First-principles data

tetragonal niobium pentabromide (I4/m) by PBE+D3(BJ) → unit-cell volume (Z = 2) 368.5 Å³
Ge3Ga2Se6 (R3m) by DFT-LDA → unit-cell volume (hexagonal axes, Z = 3) 714.6 Å³
3R-niobium disulphide (R3m) by r2SCAN+D3(BJ) → unit-cell volume (hexagonal axes) 175.0 Å³, number of atoms in the cell 9
Au2AgInSn4 (P2/m) by DFT (PBEsol) → unit-cell volume 191.0 Å³, number of formula units Z 1, volume per atom 23.88 Å³
rhombohedral ScGa3O6 (R-3) by r2SCAN meta-GGA → unit-cell volume (hexagonal axes) 630.5 Å³, number of formula units Z 6
tetragonal Bi2CdSrK2 (P-4m2) by DFT (PBEsol) → unit-cell volume (6 atoms) 224.4 Å³
monoclinic MoNaNF3 (Cc) by r2SCAN meta-GGA → unit-cell volume 334.3 Å³, number of atoms in the cell 24
Tl2LiFeF6 (P-3m1) by PBE+U → unit-cell volume 162.9 Å³, number of formula units Z 1